Simulation summary

ordered Rb0.5Li0.5I in No. 33 / r²SCAN / formation energy from the elements: -1.5 eV per atom
SrSi in No. 63, constrained to the BaSi lattice / r²SCAN / density of states within about 0.2 eV of the Fermi energy: 0.317 states/eV per atom / Drude plasma energy ħω_p averaged over directions: 2.254 eV / orientationally averaged ρλ figure of merit: 46.84 10⁻¹⁶ Ω m²
Co(IO3)2 in P21 / r²SCAN / ρ: 5.12 g/cm^3 / signed distance to the hull of all other phases (positive above): 17 meV/atom / energy of cohesion: 3.22 eV per atom [measured: Co(IO3)2 (phase not stated): density = 5.008 g/cm³ (291 K)]
As4XeKrO6 in No. 1 / HSE06 / computed minimum direct band gap: 5.70 eV